Compound & Symmetry & Method & Remark & Result \\
\hline
Co7Al3 & C2/m & DFT-r2SCAN & - & unit cell volume 228.4 Å³; number of atoms in the cell 20 \\
Sc-Ir-Ga compound ScIrGa$_{2}$ & Cmcm & HISS & - & volume of the unit cell (Z = 4) 266.3 Å³ \\
Ta2Sn & P4/nmm & r²SCAN+rVV10 & - & volume of the unit cell (6 atoms) 114.8 Å³ \\
Gd2Ni2Si5Ge & Amm2 & DFT-PBEsol & - & volume of the conventional unit cell 318.1 Å³; number of atoms in the cell 20 \\
Zn$_{3}$OF$_{4}$ & Cmcm & r²SCAN+rVV10 & - & unit cell volume 391.7 Å³; number of atoms in the cell 32 \\
tantalum phosphide (TaP) & P-6m2 & DFT (LDA) & - & cell volume (2 atoms) 30.44 Å³ \\
VMo3O6 & R3 & DFT-r2SCAN & - & volume of the unit cell (hexagonal axes, 30 atoms) 318.6 Å³ \\
iron phosphide (FeP$_{3}$) & P-1 & DFT-r2SCAN & - & cell volume V 219.5 Å³; number of atoms in the cell 16 \\
Ca4Au3Pb & P4/mmm & DFT-PBEsol & - & volume of the unit cell 193.6 Å³; number of atoms in the cell 8 \\
CrCl2 & Pnn2 & SevenNet-0 (machine-learned potential) & - & unit-cell volume 148.9 Å³; number of formula units Z 2 \\
Cs-In compound CsIn$_{2}$ & Imma & DFT-PBEsol & - & unit cell volume (Z = 4) 415.7 Å³; volume per atom 34.64 Å³ \\
MgTi4N5 & Immm & SevenNet-l3i5 (machine-learned potential) & - & cell volume (Z = 2) 193.4 Å³ \\
indium gallium aluminum oxide (In$_{2}$GaAlO$_{6}$) & R3 & MACE-MPA-0+D3(BJ) (machine-learned potential) & - & volume of the conventional unit cell (hexagonal axes, 30 atoms) 323.3 Å³ \\
TiCrIr6 & P4/mmm & SevenNet-l3i5 (machine-learned potential) & - & unit-cell volume 114.0 Å³; number of atoms in the cell 8 \\
Zr-Nb compound Zr$_{2}$Nb & Cmcm & HSEsol & - & cell volume (Z = 4) 249.9 Å³ \\
Sc-Pd-Au compound ScPd$_{5}$Au$_{2}$ & Pbam & DFT-r2SCAN & - & volume of the conventional unit cell 254.7 Å³; number of formula units Z 2 \\
barium manganese antimonide (BaMn$_{2}$Sb$_{2}$) & I4/mmm & PBE+D3 & D3 may have made this false & unit cell volume (10 atoms) 260.3 Å³ \\
Cu3Si & P63/mmc & HSE12s & - & unit cell volume (Z = 2) 97.19 Å³ \\
manganese titanium bromide (MnTiBr$_{6}$) & R-3 & DFT-r2SCAN & - & unit cell volume (hexagonal axes) 652.4 Å³; number of formula units Z 3 \\
yttrium scandium indium nitride (YScIn$_{2}$N$_{4}$) & C2/m & DFT-PBEsol & - & cell volume V 202.1 Å³; number of formula units Z 2; volume per atom 12.63 Å³ \\
Li$_{4}$OCl$_{2}$ & I4/mmm & DFT-r2SCAN & - & unit cell volume 184.7 Å³; number of atoms in the cell 14; volume per atom 13.19 Å³ \\
AlPS$_{4}$ & I-4 & DFT-r2SCAN & - & cell volume V (12 atoms) 273.8 Å³; volume per atom 22.82 Å³ \\
La4Ge3 & I-43d & DFT-HSE06 & - & volume of the unit cell 830.8 Å³; number of formula units Z 4 \\
barium zinc phosphide (Ba$_{3}$Zn$_{2}$P$_{4}$) & C2/m & vdW-DF3-opt2 & - & conventional cell volume (18 atoms) 457.8 Å³ \\